Calculated properties

r2SCAN meta-GGA gives Pt3RhO5 [Pmm2] a total magnetic moment per formula unit of 0.00 μB.
r²SCAN+U predicts that K2Pu3O6 [C2/m] has a total magnetic moment per formula unit of 14.00 μB.